Computed values

Crystal & Symmetry & System & Method & Remark & Intragrain lattice thermal conductivity along a for a grain size of 100 nm [W/(m K)] & κ$_L$ along b in a single 100 nm grain [W/(m K)] & Lattice thermal conductivity along the c axis within a single 100 nm grain [W/(m K)] \\
\hline
monoclinic NiPtS$_4$ & P2/m, No. 10 & 300 K & r2SCAN+rVV10 & - & 24 & 37 & 3.5 \\
La6TeO12 & R-3 & at 300 K & DFT (r2SCAN) & - & 2.8 & 2.8 & 3.3 \\
trigonal NiMn$_2$O$_6$ & P$\bar{3}$1m, No. 162 & 300 K & r2SCAN+U & - & 11 & 11 & 6.6 \\
orthorhombic Ba$_2$CuF$_6$ & Cmce, No. 64 & 300 K & DFT (r2SCAN) & - & 0.68 & 1.0 & 0.94 \\
tetragonal SrAlGeF & P4/nmm, No. 129 & 300 K & DFT (r2SCAN) & metallic, and in good metals electrons carry most of the heat; the lattice part leaves out scattering by electrons, so may be too high & 6.1 & 6.1 & 1.9 \\
orthorhombic Ca$_5$In$_2$Sb$_6$ & Pbam, No. 55 & 300 K & r2SCAN+rVV10 & - & 0.80 & 0.87 & 1.5 \\
beta-antimony(III,V) oxide & - & 300 K & DFT (r2SCAN) & - & 6.6 & 4.7 & 6.9 \\
orthorhombic ZnMn$_3$F$_8$ & C222, No. 21 & 300 K & r2SCAN+U & - & 2.6 & 2.8 & 2.4 \\